Calculated properties

* rhombohedral Na₃Ca₃OsO₈ (sodium calcium osmium oxide) (#166), 189Os Mössbauer effect: r²SCAN isomer shift δ at the Os site referred to the iridium-189 source -1.69 mm/s
* rhombohedral Ca₂HgOsO₆ (calcium mercury osmium oxide) (#146), 189Os Mössbauer effect: r²SCAN isomer shift δ at the Os site referred to the iridium-189 source -1.09 mm/s
* trigonal NaLiOsCl₆ (sodium lithium osmium chloride) (#163), 189Os Mössbauer effect: r²SCAN isomer shift δ at the Os site referred to the iridium-189 source 1.03 mm/s